Computed values

r2SCAN+rVV10 gives BaTmAgSe$_{3}$ (Cmcm) a shortest Ag–Se distance of 2.59 Å, a shortest Tm–Se distance of 2.86 Å and a shortest Ba–Se distance of 3.22 Å. r²SCAN predicts that Ca$_{2}$Pt$_{4}$Si$_{3}$As (P$\bar{4}$m2) has a shortest Pt–Si distance of 2.39 Å, a shortest Pt–As distance of 2.49 Å and a shortest Ca–Si distance of 3.22 Å. r²SCAN gives Cu$_{2}$AsSe$_{2}$S (Cmc2$_{1}$) a shortest As–S distance of 2.23 Å, a shortest Cu–S distance of 2.23 Å and a shortest Cu–Se distance of 2.37 Å. r²SCAN predicts that Mg$_{3}$IrZn$_{8}$ (R3m) has a shortest Zn–Zn bond length of 2.47 Å, a shortest Mg–Zn distance of 2.80 Å and a shortest Ir–Zn distance of 2.87 Å. r²SCAN predicts that Ho$_{2}$HfS$_{5}$ (Pnma) has a shortest Hf–S distance of 2.50 Å and a shortest Ho–S distance of 2.79 Å. r²SCAN gives Y2Ni4Al5 (Fmmm) a shortest Ni–Al distance of 2.39 Å and a shortest Y–Ni distance of 2.98 Å. r²SCAN predicts that Hf$_{3}$Zr$_{2}$Sn (Cmmm) has a shortest Hf–Sn distance of 3.07 Å and a shortest Hf–Zr distance of 3.07 Å. r²SCAN predicts that Ca$_{3}$Zn$_{4}$Ge$_{2}$ (C2/m) has a shortest Zn–Zn bond length of 2.49 Å, a shortest Zn–Ge distance of 2.51 Å, a shortest Ca–Ge distance of 3.13 Å and a shortest Ca–Zn distance of 3.16 Å.